Pb₄Sn₃Se₂Te₅ (R3m, rhombohedral) by PBEsol -> unit cell volume (hexagonal axes, 42 atoms) 1299 Å³